First-principles data

SSeZn2 in P3m1 was studied in Stillinger-Weber (force field), where its volume of the conventional unit cell equals 85.70 Å³ and its number of formula units Z equals 1.
BiBr5ClInRb2 in P1 was studied in r²SCAN, where its volume of the conventional unit cell equals 391.2 Å³, its number of formula units Z equals 1 and its volume per atom equals 39.12 Å³.
Within MACE-MPA-0 (machine-learned potential), B2Ir3Pt3Ta2 in P4mm is found to have a volume of the conventional unit cell (Z = 1) of 155.8 Å³.
Within GGA-PBEsol, Hf2Mg2Sc in I4/mmm is found to have a volume of the conventional unit cell of 215.9 Å³ and a number of formula units Z of 2.
Within optB86b-vdW, hydrogen bromide phase III is found to have a volume of the conventional unit cell of 174.3 Å³ and a number of formula units Z of 4.
Co3Cu in R-3m was studied in GGA-PBEsol, where its volume of the conventional unit cell (hexagonal axes, 12 atoms) equals 127.6 Å³ and its volume per atom equals 10.63 Å³.
Within HSE06+D3, orthorhombic SiS2 in Ibam is found to have a volume of the conventional unit cell (Z = 4) of 313.7 Å³.
LiGaS2 in Pna21 was studied in GGA-PBEsol, where its volume of the conventional unit cell equals 317.0 Å³ and its number of formula units Z equals 4.
HfSnGeSiSe8 in P2 was studied in GGA-PBEsol, where its volume of the conventional unit cell (24 atoms) equals 552.0 Å³ and its volume per atom equals 23.00 Å³.
TlAlPAs in Pmm2 was studied in GGA-PBE, where its volume of the conventional unit cell equals 103.1 Å³ and its number of formula units Z equals 1.
Within LAK, Pd2PtTl in P4/mmm is found to have a volume of the conventional unit cell of 72.58 Å³ and a number of formula units Z of 1.
Y2ZnRuO6 in P21/c was studied in r²SCAN, where its volume of the conventional unit cell equals 520.4 Å³ and its number of atoms in the cell equals 40.